Computed values

* tetragonal SiS₂(310) slab (I4̄2d): DFT (r2SCAN) E_surf 0.69 J m-2